DFT results

With r²SCAN, we obtain for tetragonal Zr2BeGe2SiSe (P4/nmm) a unit cell volume (Z = 2) of 237.4 Å³.

With PET-OMAD-S (machine-learned potential), we obtain for tetragonal MoWS6 (P4mm) (remark: doubtful: it relaxed to a cell whose proportions differ from the given one's by over 8%) a cell volume of 227.0 Å³ and a number of formula units Z of 1.

With SCAN, we obtain for Ba2SnTiO6 (Fm-3m) a unit cell volume of 535.8 Å³, a number of atoms in the cell of 40 and a volume per atom of 13.39 Å³.

With rVV10, we obtain for C18H8N4O2 (P21/c) a unit cell volume of 619.5 Å³ and a number of formula units Z of 2.

With MACE-MPA-0+D3(BJ) (machine-learned potential), we obtain for trigonal Sn3S4Se2 (P3m1) a unit-cell volume of 211.7 Å³, a number of formula units Z of 1 and a volume per atom of 23.52 Å³.

Calculations on monoclinic CaAs4 (P2_1/c) with HSE06 yield a volume of the unit cell (Z = 2) of 272.9 Å³.

Calculations on monoclinic PbHgBr2I2 (C2/m) with rVV10 yield a unit cell volume of 436.1 Å³, a number of atoms in the cell of 12 and a volume per atom of 36.34 Å³.

Calculations on La5Al4Br4 (I4/mcm) with r2SCAN+rVV10 yield a unit cell volume of 1382 Å³ and a number of formula units Z of 4.

With SevenNet-l3i5 (machine-learned potential), we obtain for tetragonal Sr2Ti2P2OF2 (I4/mmm) a conventional cell volume (Z = 2) of 313.9 Å³ and a volume per atom of 17.44 Å³.

Calculations on cubic Cs2KAsI6 (Fm-3m) with PET-OMat-S (machine-learned potential) yield a unit cell volume of 1983 Å³ and a number of formula units Z of 4.

Calculations on orthorhombic Cr2Si (Immm) with r²SCAN yield a cell volume V (Z = 4) of 152.8 Å³.

Calculations on WMo3S6Se2 (Cm) with r2SCAN+D3(BJ) yield a cell volume V of 445.0 Å³, a number of formula units Z of 2 and a volume per atom of 18.54 Å³.

With r²SCAN, we obtain for RbMn2Te2 (Fmmm) a conventional cell volume (Z = 4) of 591.8 Å³.

With PET-MAD-S 1.6 (machine-learned potential), we obtain for hexagonal HgCu5 (P-62m) a volume of the conventional unit cell of 78.73 Å³ and a number of formula units Z of 1.

Calculations on orthorhombic WTa (Ama2) with EAM (force field) yield a cell volume V of 274.7 Å³ and a number of atoms in the cell of 16.

With PBEsol, we obtain for orthorhombic Ag2SiSe3 (Cmc2_1) a unit cell volume (Z = 4) of 574.8 Å³.

With SevenNet-l3i5 (machine-learned potential), we obtain for rhombohedral Sr2LiO2I (R-3m) a volume of the conventional unit cell (hexagonal axes) of 440.5 Å³ and a number of formula units Z of 3.

Calculations on CdI2-type HfS2 with r2SCAN+D3(BJ) yield a cell volume V (3 atoms) of 67.06 Å³ and a volume per atom of 22.35 Å³.

With LDA, we obtain for BeHgS2 (R3m) a cell volume (hexagonal axes, Z = 3) of 224.0 Å³.

With r²SCAN, we obtain for tetragonal Na2Si2O5 (P4/mmm) a unit cell volume (Z = 1) of 86.03 Å³.

With r2SCAN+rVV10, we obtain for rhombohedral ordered Ba0.5Ca0.5Se (R-3m) a unit cell volume (hexagonal axes) of 368.2 Å³ and a number of atoms in the cell of 12.

With PBEsol, we obtain for TiPdGe (Pnma) a unit cell volume (Z = 4) of 182.1 Å³.

Calculations on triclinic CsTlCu2Br3Cl (P1) with r2SCAN+SOC yield a unit-cell volume (8 atoms) of 272.4 Å³.

With MACE-MPA-0 (machine-learned potential), we obtain for VO2(R) (remark: doubtful: it relaxed to a cell whose proportions differ from the given one's by over 8%) a cell volume V (6 atoms) of 62.02 Å³ and a volume per atom of 10.34 Å³.

With PBEsol, we obtain for rhombohedral ordered TiGa0.5Al1.5 (R-3m) a unit-cell volume (hexagonal axes) of 278.5 Å³ and a number of atoms in the cell of 18.

With r²SCAN, we obtain for orthorhombic Mg2ReO4 (Imm2) a unit cell volume (28 atoms) of 304.4 Å³.

With SevenNet-l3i5 (machine-learned potential), we obtain for orthorhombic NiSn (Pnma) (remark: doubtful: it relaxed to a cell whose proportions differ from the given one's by over 8%) a cell volume V (Z = 4) of 132.0 Å³ and a volume per atom of 16.50 Å³.

Calculations on hexagonal NbRuGe (P-6m2) with HSE06 yield a unit cell volume of 45.39 Å³, a number of formula units Z of 1 and a volume per atom of 15.13 Å³.

With HSE06, we obtain for tetragonal MnCo2Tl3 (P4/mmm) (remark: doubtful) a conventional cell volume of 124.6 Å³, a number of atoms in the cell of 6 and a volume per atom of 20.76 Å³.

With r2SCAN+rVV10, we obtain for orthorhombic AtCl3 (Cmc2_1) a cell volume V of 489.9 Å³, a number of atoms in the cell of 16 and a volume per atom of 30.62 Å³.

Calculations on fluorite-type PtAl2 with AM05 yield a conventional cell volume (12 atoms) of 204.9 Å³ and a volume per atom of 17.07 Å³.

Calculations on AuTeI (P21/c) with PBE0 yield a cell volume V of 438.5 Å³ and a number of formula units Z of 4.